Computed values

compound; space group; theory; result; measured
CuSeF6; P-1, triclinic; r2SCAN shifted to the HSE06 gap; "RI (long-wavelength limit) 1.79; ε∞ 3.19; index of refraction n for 589 nm light 1.86; Δn (long-wavelength limit) 0.156; optical anisotropy Δn (589 nm) 0.214; Abbe number 12"; -
SiO2; Imma; r2SCAN shifted to the HSE06 gap; "RI (long-wavelength limit) 1.38; ε∞ 1.89; index of refraction n for 589 nm light 1.38; Δn (long-wavelength limit) 0.001; optical anisotropy Δn (589 nm) 0.001; Abbe number 87"; "SiO2 (amorphous): refractive index = 1.45 (infrared), electronic permittivity = 2.15 (high-frequency dielectric constant); SiO2 (quartz, P3121): size of the birefringence = 0.0091 (single crystal, at 600 nm)"
ZnMnO3; Pnma; r2SCAN+U shifted to the HSE06 gap; "RI (long-wavelength limit) 2.30; ε∞ 5.29; index of refraction n for 589 nm light 2.43; Δn (long-wavelength limit) 0.159; optical anisotropy Δn (589 nm) 0.214; Abbe number 12"; -
BiCuTe2; Pnma, orthorhombic; r2SCAN shifted to the HSE06 gap + spin-orbit coupling; "RI (long-wavelength limit) 4.78; ε∞ 22.9; index of refraction n for 589 nm light 4.44; Δn (long-wavelength limit) 0.806; optical anisotropy Δn (589 nm) 0.428; direct absorption onset at α = 1 μm⁻¹ 0.68 eV"; -
Au2O(SeO3)2; Pba2, orthorhombic; r2SCAN+rVV10 shifted to the HSE06 gap; "RI (long-wavelength limit) 2.20; ε∞ 4.84; index of refraction n for 589 nm light 2.29; Δn (long-wavelength limit) 0.242; optical anisotropy Δn (589 nm) 0.277; Abbe number 17"; -
LuNb6Cl18; R-3; r2SCAN+rVV10 shifted to the HSE06 gap; "RI (long-wavelength limit) 2.46; ε∞ 6.04; index of refraction n for 589 nm light 2.60; Δn (long-wavelength limit) 0.004"; -
C14H20CuN10O8; P-1, triclinic; r2SCAN+rVV10 shifted to the HSE06 gap; "RI (long-wavelength limit) 1.65; ε∞ 2.74; index of refraction n for 589 nm light 1.67; Δn (long-wavelength limit) 0.233; optical anisotropy Δn (589 nm) 0.246; Abbe number 47"; -
AgBiP2S6; P-1, triclinic; r2SCAN shifted to the HSE06 gap + spin-orbit coupling; "RI (long-wavelength limit) 2.84; ε∞ 8.09; index of refraction n for 589 nm light 3.32; Δn (long-wavelength limit) 0.178; optical anisotropy Δn (589 nm) 0.226; direct absorption onset at α = 1 μm⁻¹ 1.93 eV"; -